Simulation summary

| formula | space group | theory | m(Ba) [μB] | m(Sn) [μB] |
|---|---|---|---|---|
| BaLa5Sn3 | P6_3/mcm, #193 | DFT-r2SCAN | 0.13 | -0.07 |